Compound, Symmetry, Case, Method, Remark, Result, lab value
tetragonal perovskite SnTiO3, P4mm, -, DFT (r2SCAN), doubtful: two programs disagree under PBEsol, unit-cell edge length c 4.578 Å, -
BaZnO2, P3121, -2.4% biaxial strain in the (10-10) plane, hybrid DFT (HSE06), -, unit-cell edge length c 6.570 Å; mass per unit volume 5.912 g/cc; ⟨dNN⟩ 2.098 Å; minimum distance from Zn to its nearest neighbors 1.918 Å; distance from Zn to its farthest first-shell neighbor 2.030 Å; out-of-plane strain normal to (10-10) 2.497 %, "unstrained BaZnO2 (hexagonal, distorted low-quartz type, P3121): c = 6.734 Å"